formula, space group, functional, remark, result
C₂La₇Sn₃, Cmmm, DFT (r2SCAN), -, formation energy relative to the convex hull 48 meV atom⁻¹; cohesive energy 5.01 eV per atom; total DOS at the Fermi energy 0.56 per eV per atom; Sommerfeld parameter γ from the bare DOS at EF 15.7 mJ/(mol K²); crystallographic density Dx 6.45 g cm⁻³; formation energy with SOC -0.638 eV per atom
Mg₂P₂Rh₅Sc, P4/mbm, DFT (r2SCAN), -, formation energy relative to the convex hull 93 meV atom⁻¹; cohesive energy 4.94 eV per atom; total DOS at the Fermi energy 0.32 per eV per atom; Sommerfeld parameter γ from the bare DOS at EF 7.4 mJ/(mol K²); crystallographic density Dx 7.38 g cm⁻³
Co₃Hf₅, P6₃/mcm, DFT (r2SCAN), -, formation energy relative to the convex hull 132 meV atom⁻¹; cohesive energy 5.93 eV per atom; total DOS at the Fermi energy 0.77 per eV per atom; Sommerfeld parameter γ from the bare DOS at EF 14.48 mJ/(mol K²); crystallographic density Dx 12.98 g cm⁻³; formation energy with SOC -0.186 eV per atom
GeLa₃N, P4/mbm, r2SCAN+rVV10, -, formation energy relative to the convex hull 25 meV atom⁻¹; cohesive energy 5.39 eV per atom; total DOS at the Fermi energy 0.60 per eV per atom; Sommerfeld parameter γ from the bare DOS at EF 7.00 mJ/(mol K²); crystallographic density Dx 6.66 g cm⁻³
Ca3Ag8, Im-3m, DFT (r2SCAN), -, formation energy relative to the convex hull 38 meV atom⁻¹; cohesive energy 2.86 eV per atom; total DOS at the Fermi energy 0.41 per eV per atom; Sommerfeld parameter γ from the bare DOS at EF 10.6 mJ/(mol K²); crystallographic density Dx 6.69 g cm⁻³
AgErS₄U, Imma, r2SCAN+rVV10, 4f levels left out, formation energy relative to the convex hull 33 meV atom⁻¹; total DOS at the Fermi energy 0.09 per eV per atom; Sommerfeld parameter γ from the bare DOS at EF 1.47 mJ/(mol K²); crystallographic density Dx 6.13 g cm⁻³; total magnetization excluding 4f moments 2 μB per formula unit
Ca₄PuS₅, I4/mmm, DFT (r2SCAN), -, formation energy relative to the convex hull 22 meV atom⁻¹; cohesive energy 5.02 eV per atom; total DOS at the Fermi energy 0.17 per eV per atom; Sommerfeld parameter γ from the bare DOS at EF 3.9 mJ/(mol K²); crystallographic density Dx 4.06 g cm⁻³; formation energy with SOC -2.361 eV per atom
AlPt₆Ti, P4/mmm, DFT (r2SCAN), -, formation energy relative to the convex hull 0.0 meV atom⁻¹; cohesive energy 6.14 eV per atom; total DOS at the Fermi energy 0.50 per eV per atom; Sommerfeld parameter γ from the bare DOS at EF 9.44 mJ/(mol K²); crystallographic density Dx 17.37 g cm⁻³; formation energy with SOC -0.825 eV per atom
CCoLa₂Pt, P4/mmm, DFT (r2SCAN), -, formation energy relative to the convex hull 87 meV atom⁻¹; cohesive energy 5.74 eV per atom; total DOS at the Fermi energy 0.45 per eV per atom; Sommerfeld parameter γ from the bare DOS at EF 5.30 mJ/(mol K²); crystallographic density Dx 8.83 g cm⁻³; formation energy with SOC -0.548 eV per atom
Ca₆Ge₂NO, Fm3̄m, DFT (r2SCAN), -, formation energy relative to the convex hull 0.0 meV atom⁻¹; cohesive energy 4.11 eV per atom; total DOS at the Fermi energy 0.48 per eV per atom; Sommerfeld parameter γ from the bare DOS at EF 11.4 mJ/(mol K²); crystallographic density Dx 3.23 g cm⁻³
Co2Zn, I4/mmm, DFT (r2SCAN), -, formation energy relative to the convex hull 58 meV atom⁻¹; cohesive energy 3.62 eV per atom; total DOS at the Fermi energy 0.80 per eV per atom; Sommerfeld parameter γ from the bare DOS at EF 5.64 mJ/(mol K²); crystallographic density Dx 8.66 g cm⁻³
AlMn₃Pd₁₂, P4/mmm, DFT (r2SCAN), -, formation energy relative to the convex hull 16 meV atom⁻¹; cohesive energy 4.33 eV per atom; total DOS at the Fermi energy 0.86 per eV per atom; Sommerfeld parameter γ from the bare DOS at EF 32.3 mJ/(mol K²); crystallographic density Dx 10.33 g cm⁻³